Calculated properties

rhombohedral magnesium thioaluminate (MgAl2S4) in R-3m, nitrogen-for-sulfur substitution (NS), 6c site (0, 0, 0.12) by r²SCAN+rVV10 with HSE06 band edges (remark: further charges may be stable) -> transition level above valence band (0/-1) 0.61 eV, transition level below conduction band (0/-1) 2.37 eV
icosahedral boron arsenide (B6As), vacant boron site (VB), Wyck. 18h, x/a = 0.1, y/b = 0.9, z/c = 0.38, allowed chemical potentials that minimize the defect's E_f by r²SCAN with HSE06 band edges (remark: further charges may be stable) -> formation energy with Fermi level at valence band top (charge +3) 3.62 eV, formation energy with Fermi level at valence band top (charge +2) 3.21 eV, formation energy with Fermi level at valence band top (charge +1) 3.42 eV, formation energy with Fermi level at valence band top (charge 0) 4.75 eV, formation energy with Fermi level at valence band top (charge -1) 6.80 eV, formation energy with Fermi level at valence band top (charge -2) 9.70 eV
orthorhombic IrNiCoTa in Pmmm by r²SCAN -> shear modulus 144 GPa, Young's modulus 367 GPa, Poisson ratio 0.27, density 15.6 g/cm³, hydrostatic bulk modulus 267 GPa, universal anisotropy index 0.50
Nd3FeO6 in Cmc21 by r²SCAN -> formation energy -3.18 eV per atom
Ca3Pd4Al7 in C2/m by r²SCAN -> mean Bader basin volume (Ca) 13.3 Å³, mean Bader basin volume (Pd) 31.4 Å³, mean Bader basin volume (Al) 13.6 Å³
K2MnSi4O10 in P-1 by r²SCAN+U -> effective density of valence states at 300 K 5.6e+20 per cm³, distance to the next valence band of its spin 0.04 eV, distance to the valence top of the other spin 1.79 eV
orthorhombic Li2CsCl3 in Pbcn, negative charge carriers (e⁻) by r²SCAN with spin–orbit coupling -> Seebeck coefficient at 600 K (doping 1e+18 per cm³) -473 μV/K, Seebeck coefficient at 600 K (doping 1e+19 per cm³) -278 μV/K, Seebeck coefficient at 600 K (doping 1e+20 per cm³) -111 μV/K
tetragonal Ge7Si3 in I-4m2, indium-for-germanium substitution (InGe) (site 3 of 4), substituted fraction x = 1/21 by r²SCAN -> lattice constant a 3.965 Å, lattice constant c 28.32 Å, mean distance from the doped site to its 4 nearest neighbours 2.573 Å, change in volume per atom 1.615 %
VRh3(110) contact on SiO2(110) [I-42d] by r²SCAN+rVV10 with HSE06 band edges (remark: this method failed a lab check: a barrier's change between two metals on one substrate) -> electron barrier 3.24 eV, hole barrier 4.59 eV
IrAlS in Pmn21 by GGA-PBEsol -> calculated band gap 0.50 eV
K2DyTmS4 in P2/m by r²SCAN+rVV10 -> hole mass (along b) 0.61 m_e, hole mass (along a) 0.61 m_e, hole mass (normal to the ab plane) 3.8 m_e
CaLaAgFeO6 in P1 by r²SCAN+U -> electron mass (at 10° from [111]) 1.1 m_e, electron mass (at 19° from [1−11]) 1.6 m_e, electron mass (at 11° from [10−1]) 3.4 m_e